Computed values

formula & symmetry & functional & result \\
\hline
C10H11BrO3 & Cc & r2SCAN+rVV10 & mean Bader charge (C) 0.29 e; mean Bader charge (H) 0.07 e; mean Bader charge (O) -1.14 e; mean Bader charge (Br) -0.15 e \\
BaAgSn2S4 & Cmcm & r2SCAN+rVV10 & mean Bader charge (Ag) 0.32 e; mean Bader charge (Ba) 1.48 e; mean Bader charge (Sn) 1.20 e; mean Bader charge (S) -1.05 e \\
RbTlHg2F8 & P2/m & DFT-r2SCAN & mean Bader charge (Rb) 0.91 e; mean Bader charge (Tl) 1.93 e; mean Bader charge (Hg) 1.33 e; mean Bader charge (F) -0.69 e \\
FrRb2I3 & P-3m1 & r2SCAN+rVV10 & mean Bader charge (Fr) 0.81 e; mean Bader charge (Rb) 0.83 e; mean Bader charge (I) -0.82 e \\
K3IrCl6 & P21/c & r2SCAN+rVV10 & mean Bader charge (K) 0.86 e; mean Bader charge (Ir) 1.05 e; mean Bader charge (Cl) -0.61 e \\
Rb3Li(SeO3)2 & P-3m1 & DFT-r2SCAN & mean Bader charge (Rb) 0.86 e; mean Bader charge (Li) 0.94 e; mean Bader charge (Se) 1.90 e; mean Bader charge (O) -1.22 e \\
HfNbSnC & P63mc & DFT-r2SCAN & mean Bader charge (Hf) 1.61 e; mean Bader charge (Nb) 1.26 e; mean Bader charge (Sn) -0.82 e; mean Bader charge (C) -2.06 e \\
NiPd5Zn6 & Cmmm & DFT-r2SCAN & mean Bader charge (Ni) -0.14 e; mean Bader charge (Pd) -0.49 e; mean Bader charge (Zn) 0.43 e \\
NaTiVF6 & C2/c & r2SCAN+U & mean Bader charge (Na) 0.92 e; mean Bader charge (Ti) 2.20 e; mean Bader charge (V) 1.62 e; mean Bader charge (F) -0.79 e \\
Ba3Ti2TaO9 & P-3m1 & r2SCAN+U & mean Bader charge (Ba) 1.57 e; mean Bader charge (Ti) 2.24 e; mean Bader charge (Ta) 2.92 e; mean Bader charge (O) -1.35 e \\
RbGdTeSe & R3m & r2SCAN+rVV10 & mean Bader charge (Rb) 0.78 e; mean Bader charge (Gd) 1.82 e; mean Bader charge (Te) -1.26 e; mean Bader charge (Se) -1.35 e \\
CaBiTi(PO4)3 & R3c & DFT-r2SCAN & mean Bader charge (Ca) 1.69 e; mean Bader charge (Bi) 2.14 e; mean Bader charge (Ti) 2.44 e; mean Bader charge (P) 3.88 e; mean Bader charge (O) -1.49 e \\
VNi7As2 & I4/mmm & DFT-r2SCAN & mean Bader charge (V) 1.16 e; mean Bader charge (Ni) -0.10 e; mean Bader charge (As) -0.24 e \\
MgPdPt & Pnma & DFT-r2SCAN & mean Bader charge (Mg) 1.62 e; mean Bader charge (Pd) -0.60 e; mean Bader charge (Pt) -1.02 e \\
Hf4PdGa & I422 & DFT-r2SCAN & mean Bader charge (Hf) 0.79 e; mean Bader charge (Pd) -1.75 e; mean Bader charge (Ga) -1.41 e \\
Eu3Os2O10 & C2/m & DFT-r2SCAN & mean Bader charge (Eu) 2.06 e; mean Bader charge (Os) 2.40 e; mean Bader charge (O) -1.10 e \\
AuSbSe3 & C2/m & r2SCAN+rVV10 & mean Bader charge (Au) 0.16 e; mean Bader charge (Sb) 1.02 e; mean Bader charge (Se) -0.39 e \\
ScZrRu & Cmcm & DFT-r2SCAN & mean Bader charge (Sc) 1.48 e; mean Bader charge (Zr) 0.49 e; mean Bader charge (Ru) -1.97 e \\
CeMo2Si2C & P4/mmm & DFT-r2SCAN & mean Bader charge (Ce) 1.55 e; mean Bader charge (Mo) 0.61 e; mean Bader charge (Si) -0.65 e; mean Bader charge (C) -1.48 e \\
PuNbO4 & C2/c & r2SCAN+U & mean Bader charge (Pu) 2.23 e; mean Bader charge (Nb) 2.78 e; mean Bader charge (O) -1.25 e \\
Hf3Te & I-4 & DFT-r2SCAN & mean Bader charge (Hf) 0.58 e; mean Bader charge (Te) -1.74 e \\
Tl3La(BO3)4 & R32 & DFT-r2SCAN & mean Bader charge (Tl) 1.78 e; mean Bader charge (La) 2.29 e; mean Bader charge (B) 2.41 e; mean Bader charge (O) -1.44 e \\
LiRu2(P2O7)2 & P-1 & DFT-r2SCAN & mean Bader charge (Li) 0.94 e; mean Bader charge (Ru) 1.89 e; mean Bader charge (P) 3.88 e; mean Bader charge (O) -1.45 e \\
Ba2WO3F4 & Cc & DFT-r2SCAN & mean Bader charge (Ba) 1.73 e; mean Bader charge (W) 3.14 e; mean Bader charge (O) -1.10 e; mean Bader charge (F) -0.82 e \\
Y2Ir4AlSn3 & P-4m2 & DFT-r2SCAN & mean Bader charge (Y) 1.84 e; mean Bader charge (Ir) -1.72 e; mean Bader charge (Al) 1.85 e; mean Bader charge (Sn) 0.45 e \\
CuScCl4 & C2/c & r2SCAN+rVV10 & mean Bader charge (Cu) 0.68 e; mean Bader charge (Sc) 2.00 e; mean Bader charge (Cl) -0.67 e \\
Ba2BiV3O11 & P21/c & DFT-r2SCAN & mean Bader charge (Ba) 1.69 e; mean Bader charge (Bi) 2.08 e; mean Bader charge (V) 2.23 e; mean Bader charge (O) -1.11 e \\
C7H9Cl4Hg2NO & P-1 & r2SCAN+rVV10 & mean Bader charge (N) -1.29 e; mean Bader charge (H) 0.13 e; mean Bader charge (Hg) 0.94 e; mean Bader charge (C) 0.22 e; mean Bader charge (O) -1.16 e; mean Bader charge (Cl) -0.53 e \\
ThCoGa & P-62m & DFT-r2SCAN & mean Bader charge (Th) 1.37 e; mean Bader charge (Co) -0.99 e; mean Bader charge (Ga) -0.38 e \\
Mn3NiRh2As3 & Amm2 & DFT-r2SCAN & mean Bader charge (Mn) 0.95 e; mean Bader charge (Ni) -0.04 e; mean Bader charge (Rh) -0.46 e; mean Bader charge (As) -0.63 e \\
Sc3Rh2Ge4 & C2/m & DFT-r2SCAN & mean Bader charge (Sc) 1.57 e; mean Bader charge (Rh) -0.96 e; mean Bader charge (Ge) -0.70 e \\
Cs8Ga5H15 & Fd-3 & DFT-r2SCAN & mean Bader charge (Cs) 0.79 e; mean Bader charge (Ga) 0.43 e; mean Bader charge (H) -0.56 e \\